With r²SCAN, we obtain for intermetallic CrPdPt₂ (P4/mmm, No. 123) a bulk modulus B of 209 GPa.